## MnRhSi (space group P-62m)
r²SCAN + SOC results
MAE per unit volume: -0.72 MJ/m³
spin part of the magnetisation: 1.12 T

## hafnium zirconium oxide HfZrO4 (space group Pc), F–Sr complex (FO–SrHf), an ordered alloy
r2SCAN meta-GGA results
remark: the host may rearrange around F_O–Sr_Hf(+2); the host may rearrange around Sr_Hf(+1)
complex binding energy (F_{O}^• + Sr_{Hf}^• → (F_{O}–Sr_{Hf})^••, energy cost of separating the pair): 0.43 eV

## Ni-Zn-Ga compound Ni2Zn2Ga (space group C2/m)
r2SCAN meta-GGA results
single-crystal elastic constant C46: -30.5 GPa

## SrZnPBr (space group R-3m)
r²SCAN+rVV10 results
closest Zn–P contact distance: 2.48 Å
closest Sr–Br contact distance: 2.98 Å

## Mn3Pd4In (space group I4/mmm), at 2 GPa
r2SCAN meta-GGA results
remark: not the ground state
N(E) within ~0.2 eV of EF: 0.322 states/eV per atom
degree of spin polarisation around EF: -4.82 %
highest spin moment of any atom: 4.187 μB

## CaIrBi2 (space group P4/nmm)
r²SCAN+rVV10 results
mean atoms-in-molecules (AIM) basin volume for Ca: 13.8 Å^3
mean atoms-in-molecules (AIM) basin volume for Ir: 23.6 Å^3
mean atoms-in-molecules (AIM) basin volume for Bi: 30.8 Å^3

## Ba-Ca-In-Sn compound BaCaIn2Sn2 (space group P-3m1)
r2SCAN meta-GGA results
remark: metallic, and in good metals electrons carry most of the heat
Pugh's ratio B/G: 1.55
longitudinal elastic wave velocity (vl): 3.54 km s⁻¹
transverse sound velocity: 2.09 km s⁻¹
average acoustic velocity: 2.31 km s⁻¹
Debye temperature: 216 K
κL,min: 0.42 W/m·K

## cesium rhodium fluoride Cs3Rh2F9 (space group P6_3/mmc)
r2SCAN meta-GGA results
average on-site force constant of Cs: 30 N/m
average on-site force constant of Rh: 592 N/m
average on-site force constant of F: 126 N/m

## hafnium cobalt boride HfCo12B6 (space group R-3m)
r2SCAN meta-GGA results
mean net atomic charge of Hf from Bader analysis: 1.91 e
mean net atomic charge of Co from Bader analysis: 0.02 e
mean net atomic charge of B from Bader analysis: -0.36 e

## BaBiSbO6 (space group P-31c), Sn at the Bi position (SnBi)
r²SCAN with HSE06 band edges results
remark: further charges may be stable
(0/-) thermodynamic transition level above the valence band edge: 1.72 eV
(0/-) thermodynamic transition level below the conduction band edge: 1.64 eV

## Ta-Ru compound Ta3Ru5 (space group Pbam)
r2SCAN meta-GGA results
optical reflectivity R at 450 nm: 58 %
optical reflectivity R at 550 nm: 55 %
optical reflectivity R at 633 nm: 53 %
optical reflectivity R at 650 nm: 53 %

## Ba2Zn7Cd (space group P-4m2), +2% uniaxial strain along [110]
SevenNet-0 (machine-learned potential) results
V/N: 24 Å^3/atom